Simulation summary

## Sc2Ag2Al (No. 65)
r2SCAN results
absorption of a small sphere in water (400 to 700 nm): 24 μm²/μm³
absorption of a small sphere in water (700 to 1350 nm): 5.4 μm²/μm³

## MgIr3B (No. 189)
r2SCAN results
absorption of a small sphere in water (400 to 700 nm): 12 μm²/μm³
absorption of a small sphere in water (700 to 1350 nm): 4.5 μm²/μm³

## BaMg3Rh (Pm-3m)
r2SCAN results
absorption of a small sphere in water (400 to 700 nm): 19 μm²/μm³
absorption of a small sphere in water (700 to 1350 nm): 12 μm²/μm³

## Sr2NiPd3Sn4 (No. 115)
r2SCAN results
absorption of a small sphere in water (400 to 700 nm): 35 μm²/μm³
absorption of a small sphere in water (700 to 1350 nm): 4.9 μm²/μm³

## YbZn11 (No. 141)
r2SCAN results
absorption of a small sphere in water (400 to 700 nm): 7.4 μm²/μm³
absorption of a small sphere in water (700 to 1350 nm): 2.7 μm²/μm³

## Sr2IrPtZn6 (No. 225)
r2SCAN results
absorption of a small sphere in water (400 to 700 nm): 11 μm²/μm³
absorption of a small sphere in water (700 to 1350 nm): 12 μm²/μm³

## VGa12Al6 (R-3)
r2SCAN results
absorption of a small sphere in water (400 to 700 nm): 7.0 μm²/μm³
absorption of a small sphere in water (700 to 1350 nm): 2.3 μm²/μm³

## VMnNiPt (No. 47)
r2SCAN results
absorption of a small sphere in water (400 to 700 nm): 8.5 μm²/μm³
absorption of a small sphere in water (700 to 1350 nm): 2.5 μm²/μm³

## Nb4NiAs (No. 124)
r2SCAN results
absorption of a small sphere in water (400 to 700 nm): 11 μm²/μm³
absorption of a small sphere in water (700 to 1350 nm): 3.1 μm²/μm³

## La2Pd5P2 (No. 123)
r2SCAN results
absorption of a small sphere in water (400 to 700 nm): 16 μm²/μm³
absorption of a small sphere in water (700 to 1350 nm): 5.2 μm²/μm³

## AgAl5 (No. 123)
r2SCAN results
absorption of a small sphere in water (400 to 700 nm): 3.9 μm²/μm³
absorption of a small sphere in water (700 to 1350 nm): 1.4 μm²/μm³

## LaPd3Al2 (Cmcm)
r2SCAN results
absorption of a small sphere in water (400 to 700 nm): 21 μm²/μm³
absorption of a small sphere in water (700 to 1350 nm): 4.8 μm²/μm³

## Ba2Pd6Sb (No. 12)
r2SCAN results
absorption of a small sphere in water (400 to 700 nm): 20 μm²/μm³
absorption of a small sphere in water (700 to 1350 nm): 7.6 μm²/μm³

## La3InC (Pm-3m)
r2SCAN results
absorption of a small sphere in water (400 to 700 nm): 20 μm²/μm³
absorption of a small sphere in water (700 to 1350 nm): 5.5 μm²/μm³

## Ca2PtAlO6 (No. 14)
r2SCAN results
absorption of a small sphere in water (400 to 700 nm): 3.1 μm²/μm³
absorption of a small sphere in water (700 to 1350 nm): 7.1 μm²/μm³

## HfZrZn2 (P4/mmm)
r2SCAN results
absorption of a small sphere in water (400 to 700 nm): 13 μm²/μm³
absorption of a small sphere in water (700 to 1350 nm): 4.4 μm²/μm³

## Zr2TiAgO (No. 123)
r2SCAN results
absorption of a small sphere in water (400 to 700 nm): 17 μm²/μm³
absorption of a small sphere in water (700 to 1350 nm): 5.4 μm²/μm³

## Y4Ni3Pt (No. 6)
r2SCAN results
absorption of a small sphere in water (400 to 700 nm): 17 μm²/μm³
absorption of a small sphere in water (700 to 1350 nm): 5.1 μm²/μm³

## MoRh (P4/mmm)
r2SCAN results
absorption of a small sphere in water (400 to 700 nm): 6.9 μm²/μm³
absorption of a small sphere in water (700 to 1350 nm): 2.8 μm²/μm³

## MgCoRuP2 (No. 119)
r2SCAN results
absorption of a small sphere in water (400 to 700 nm): 16 μm²/μm³
absorption of a small sphere in water (700 to 1350 nm): 5.5 μm²/μm³

## ScCr2Al4 (No. 139)
r2SCAN results
absorption of a small sphere in water (400 to 700 nm): 11 μm²/μm³
absorption of a small sphere in water (700 to 1350 nm): 4.2 μm²/μm³

## MgHfNiRh (No. 216)
r2SCAN results
absorption of a small sphere in water (400 to 700 nm): 18 μm²/μm³
absorption of a small sphere in water (700 to 1350 nm): 8.8 μm²/μm³

## Cu4AuZn (No. 191)
r2SCAN results
absorption of a small sphere in water (400 to 700 nm): 27 μm²/μm³
absorption of a small sphere in water (700 to 1350 nm): 1.9 μm²/μm³

## Hf4InGeC2 (P-6m2)
r2SCAN results
absorption of a small sphere in water (400 to 700 nm): 16 μm²/μm³
absorption of a small sphere in water (700 to 1350 nm): 5.3 μm²/μm³

## La2GaGe (Amm2)
r2SCAN results
absorption of a small sphere in water (400 to 700 nm): 13 μm²/μm³
absorption of a small sphere in water (700 to 1350 nm): 4.7 μm²/μm³

## Pd6Al2B (No. 225)
r2SCAN results
absorption of a small sphere in water (400 to 700 nm): 19 μm²/μm³
absorption of a small sphere in water (700 to 1350 nm): 3.1 μm²/μm³

## BaMgAg2In2 (No. 164)
r2SCAN results
absorption of a small sphere in water (400 to 700 nm): 18 μm²/μm³
absorption of a small sphere in water (700 to 1350 nm): 5.6 μm²/μm³

## ScNi9Al2 (No. 123)
r2SCAN results
absorption of a small sphere in water (400 to 700 nm): 15 μm²/μm³
absorption of a small sphere in water (700 to 1350 nm): 3.3 μm²/μm³

## LaSc3Cu8 (No. 156)
r2SCAN results
absorption of a small sphere in water (400 to 700 nm): 20 μm²/μm³
absorption of a small sphere in water (700 to 1350 nm): 4.9 μm²/μm³

## LaFe2C2 (No. 70)
r2SCAN results
absorption of a small sphere in water (400 to 700 nm): 15 μm²/μm³
absorption of a small sphere in water (700 to 1350 nm): 4.5 μm²/μm³

## Y6RuCu5 (No. 65)
r2SCAN results
absorption of a small sphere in water (400 to 700 nm): 25 μm²/μm³
absorption of a small sphere in water (700 to 1350 nm): 8.6 μm²/μm³

## La4In5Ge2 (No. 10)
r2SCAN results
absorption of a small sphere in water (400 to 700 nm): 17 μm²/μm³
absorption of a small sphere in water (700 to 1350 nm): 5.5 μm²/μm³